formula & symmetry & case & functional & remark & surface energy per unit area [J/m2] \\
\hline
Ba₄N₂HBr & R3̄m & (112̄0) facet, film thickness 10.0 Å & LDA & doubtful: it includes the strain energy of another functional's geometry & 0.79 \\
Nb₂S₃ & P6₃/mmc & (0001) facet & r²SCAN & - & 0.04 \\
Sc₄GeS₂ & Cmcm & (001) facet, terminated by a half layer of ScGe, with Sc beneath & r²SCAN & - & 1.31 \\
Ba₃HgNb₂O₉ & P3̄m1 & (011̄2) facet & r²SCAN & - & 0.80 \\
Y₂Fe₃RhGe₄ & P4̄m2 & (105) facet & r²SCAN & - & 1.34 \\
K2CuAs & Cmcm & (110) surface & r²SCAN & - & 0.39 \\
Mg₃IrAu₂ & P4/mmm & (110) facet, film thickness 11.0 Å & WC & doubtful: it includes the strain energy of another functional's geometry & 1.31 \\
Ti5CoSb2 & I4/mcm & (310) surface & r²SCAN & - & 1.40 \\
YbCuBi & P6₃mc & (101̄0) facet, film thickness 4.0 Å & GGA-PBEsol & - & 0.93 \\
Fe₇Ge & C2/m & (131) facet & r2SCAN+rVV10 & - & 2.68 \\
TaNb₄ & I4/m & (001) facet, film thickness 4.9 Å & r²SCAN & - & 2.41 \\
AuRuF₆ & R3̄ & (112̄0) facet, F-terminated, with F, F and AuRu beneath & r²SCAN & - & 0.15 \\
LiCa₂SbO & P4/mmm & (112) facet & r2SCAN+rVV10 & - & 1.00 \\
MgWRh2 & P4/mmm & (110) surface, 8.1 Å film & MS-PBEl & doubtful: it includes the strain energy of another functional's geometry & 2.15 \\
PbSnGe2Te4 & Cm & (101) surface & r2SCAN+rVV10 & - & 0.38 \\
Li3N & Pm-3n & (110) surface & r²SCAN & perhaps lowered by a distortion & 1.03 \\